First-principles data

Compound & Space group & Functional & ρ × λ (worst axis) [×10⁻¹⁶ Ω m²] \\
\hline
Pd2CuAu & No. 166 & r²SCAN & 14.1 \\
Mg3In4Ga2 & No. 15 & r²SCAN & 18.0 \\
CaAgAuGa2 & No. 44 & r²SCAN & 12.6 \\
BaMg2Ge & No. 129 & r²SCAN & 285 \\